First-principles data

* IrGe4 (0001) on K2Pt (111): r2SCAN+rVV10 (remark: this method failed a lab check: work of separation) work of separation 1.40 J m-2
* Co2Si (101) on Dy2O3 (110): r2SCAN+rVV10 (remark: this method failed a lab check: work of separation) work of separation 1.77 J m-2
* Xe (110) on BeO2H2 (001), coincidence cell 2: r2SCAN+rVV10 work of separation 0.126 J m-2, minimum distance across the interface d_min 3.23 Å, interface dipole barrier -0.150 eV
* PbI2 (0001) on KSmS2 (10-14): r2SCAN+rVV10 work of separation 0.246 J m-2, minimum distance across the interface d_min 3.49 Å, interface dipole barrier -0.0123 eV
* Al (100) on NbAs2 (20-1): r2SCAN+rVV10 work of separation 1.89 J m-2, minimum distance across the interface d_min 2.42 Å, contact potential difference (CPD) -0.777 eV
* Ag2SiS3 (10-1) on trigonal La2O3 (0001): r2SCAN+rVV10 work of separation 0.690 J m-2, minimum distance across the interface d_min 1.65 Å, interface dipole barrier 1.14 eV
* Y2C (10-14) on GeAsSe (001): r2SCAN+rVV10 (remark: this method failed a lab check: work of separation) work of separation 2.16 J m-2
* Ca (111)/TiC (001) interface: r2SCAN+rVV10 work of separation 1.62 J m-2, work of adhesion (limited to the metal's work of cohesion) 1.12 J m-2, contact angle θ 0 degrees, interfacial spacing d 2.32 Å
* hexagonal BN (0001) on MoSe2 (0001): r2SCAN+rVV10 work of separation 0.35 J m-2, minimum distance across the interface d_min 3.47 Å, interface dipole barrier -0.22 eV
* P21/c ZrO2(11-1) on I-42m Ag2BaGeS4(001): r2SCAN+rVV10 work of separation 0.61 J m-2, minimum distance across the interface d_min 2.33 Å, interface dipole barrier -0.01 eV
* W (110)/Y2Si2O7 (110) interface: r2SCAN+rVV10 (remark: this method failed a lab check: a work of adhesion's change between two substrates) work of separation 1.26 J m-2, work of adhesion (limited to the metal's work of cohesion) 1.26 J m-2, contact angle θ 133 degrees
* CoGa (110) on c-BN (110): r2SCAN+rVV10 (remark: this method failed a lab check: work of separation) work of separation 1.46 J m-2
* W(110) on HfO2(110) (polar orthorhombic hafnia structure): r2SCAN+rVV10 (remark: this method failed a lab check: a work of adhesion's change between two substrates) work of separation 2.00 J m-2, work of adhesion (limited to the metal's work of cohesion) 2.00 J m-2, contact angle θ 119 degrees
* CoPt (001) on BaHfN2 (001): r2SCAN+rVV10 (remark: this method failed a lab check: work of separation) work of separation 1.11 J m-2
* La (111)/Mo2N (101) interface: r2SCAN+rVV10 (remark: this method failed its lab check) work of separation 3.45 J m-2, work of adhesion (limited to the metal's work of cohesion) 1.70 J m-2, contact angle θ 0 degrees
* CuZn (110)/Ta2C (01−11) interface: r2SCAN+rVV10 work of separation 3.07 J m-2, work of adhesion (limited to the metal's work of cohesion) 3.07 J m-2, contact angle θ 25.9 degrees, interfacial spacing d 2.13 Å
* P63/mmc Co(10-10) on I4/mcm Co2B(110): r2SCAN+rVV10 work of separation 4.88 J m-2, minimum distance across the interface d_min 2.28 Å, contact potential difference (CPD) 0.02 eV
* BaO (100) on Sr2ZnN2 (001): r2SCAN+rVV10 work of separation 1.45 J m-2, minimum distance across the interface d_min 2.51 Å, interface dipole barrier 0.123 eV
* rhombohedral LaAlO3 (10-14) on Si3Ge (112) [diamond structure (110)]: r2SCAN+rVV10 work of separation 2.08 J m-2, minimum distance across the interface d_min 1.74 Å, interface dipole barrier -2.56 eV
* Cmcm Y3Ge4(001) on P-6m2 WN(0001): r2SCAN+rVV10 work of separation 3.98 J m-2, minimum distance across the interface d_min 2.50 Å, contact potential difference (CPD) -1.22 eV
* VB (010) on ThN (100): r2SCAN+rVV10 work of separation 2.57 J m-2, minimum distance across the interface d_min 2.03 Å, contact potential difference (CPD) 2.08 eV
* W (110)/SrO (110) interface: r2SCAN+rVV10 (remark: this method failed a lab check: a work of adhesion's change between two substrates) work of separation 1.82 J m-2, work of adhesion (limited to the metal's work of cohesion) 1.82 J m-2, contact angle θ 122 degrees
* Cu (111)/MgB-terminated MgB2 (10−14) interface: r2SCAN+rVV10 work of separation 2.52 J m-2, work of adhesion (limited to the metal's work of cohesion) 2.52 J m-2, contact angle θ 69 degrees, interfacial spacing d 1.65 Å
* cubic ZnS (110) on CaCN2 (01-12): r2SCAN+rVV10 work of separation 1.05 J m-2, minimum distance across the interface d_min 2.16 Å, interface dipole barrier 2.19 eV
* SrMg2Bi2 (0001) on CdSiAs2 (110): r2SCAN+rVV10 work of separation 0.678 J m-2, minimum distance across the interface d_min 2.51 Å, interface dipole barrier -1.20 eV
* CdTe (110) on RbIO3 (11-20): r2SCAN+rVV10 work of separation 0.48 J m-2, minimum distance across the interface d_min 2.42 Å, interface dipole barrier 1.13 eV
* Pt (100) on ZnSe2 (100): r2SCAN+rVV10 (remark: this method failed a lab check: work of separation) work of separation 2.43 J m-2
* Mg2Ge (110) on hexagonal CdS (10-10): r2SCAN+rVV10 work of separation 0.77 J m-2, minimum distance across the interface d_min 2.46 Å, interface dipole barrier -1.24 eV
* Fm-3m Al(111) on R-3 MgTiO3(01-12), fit 3: r2SCAN+rVV10 (remark: this method failed a lab check: work of separation) work of separation 1.25 J m-2
* KZnF3 (100) on K2HgO2 (001): r2SCAN+rVV10 work of separation 1.33 J m-2, minimum distance across the interface d_min 2.10 Å, interface dipole barrier 3.61 eV
* PtSi (101) on GaGeTe (0001): r2SCAN+rVV10 (remark: this method failed a lab check: work of separation) work of separation 0.583 J m-2
* Mg2GeO4 (111) on TiP2S6 (100): r2SCAN+rVV10 work of separation 0.921 J m-2, minimum distance across the interface d_min 1.59 Å, interface dipole barrier 0.728 eV